With MACE-MPA-0 (machine-learned potential), we obtain for rhombohedral ordered Si0.5Ge0.5 (space group R3m) a volume of the unit cell (hexagonal axes, 30 atoms) of 654.1 Å³.

Calculations on hexagonal yttrium dialuminide (YAl2) (space group P6/mmm) with BLYP yield a volume of the unit cell (3 atoms) of 66.73 Å³ and a volume per atom of 22.24 Å³.

With r²SCAN, we obtain for Mg2BiN (space group R-3m) a volume of the unit cell (hexagonal axes) of 211.0 Å³, a number of atoms in the cell of 12 and a volume per atom of 17.58 Å³.

Calculations on orthorhombic Hf2Zr4Sn2Ge (space group Amm2) with r²SCAN yield a volume of the unit cell (18 atoms) of 390.8 Å³.

Calculations on tetragonal Zr3HfS8 (space group P-4m2) with SevenNet-l3i5 (machine-learned potential) yield a volume of the unit cell of 254.1 Å³ and a number of formula units Z of 1.

Calculations on tetragonal Cs2Sn2Cl3I3 (space group P-4m2) with PET-OMAD-S (machine-learned potential) yield a volume of the unit cell of 400.3 Å³ and a number of atoms in the cell of 10.

With r²SCAN, we obtain for orthorhombic Ca5Sn2As6 (space group Pbam) a volume of the unit cell (26 atoms) of 673.1 Å³.

With r²SCAN, we obtain for tetragonal CuAl3As2S2 (space group P-4m2) a volume of the unit cell (Z = 1) of 164.3 Å³.

Calculations on cubic SrPt6As2 (space group Pa-3) with GGA-PBEsol yield a volume of the unit cell of 649.1 Å³ and a number of formula units Z of 4.

With r²SCAN, we obtain for orthorhombic Cs5CoCl4F4 (space group Cmmm) a volume of the unit cell (28 atoms) of 827.4 Å³ and a volume per atom of 29.55 Å³.

Calculations on trigonal RuCu3Ni2 (space group P3m1) with rMS-RPBEl yield a volume of the unit cell (Z = 1) of 70.46 Å³.

With r²SCAN+rVV10, we obtain for orthorhombic CsNbB2O6 (space group Pmn21) a volume of the unit cell of 289.6 Å³, a number of formula units Z of 2 and a volume per atom of 14.48 Å³.